{"formula": "monoclinic Ga₂O₃", "case": "C(O)-S(O)", "xc": "DFT-HSE06", "association energy (C(O)⁰ + S(O)⁰ ⇌ (C(O)–S(O))⁰, > 0 is attractive) [eV]": 1.29}
{"formula": "LiDyO2", "sg": "Pnma", "case": "holes", "xc": "r2SCAN + spin-orbit coupling", "remark": "The holes are so heavy that they may hop rather than move in bands, which the calculation assumes", "peak relaxation-time-normalized power factor at 300 K [×10¹⁰ W/(m K² s)]": 21, "peak relaxation-time-normalized power factor at 600 K [×10¹⁰ W/(m K² s)]": 30, "peak relaxation-time-normalized power factor at 900 K [×10¹⁰ W/(m K² s)]": 32}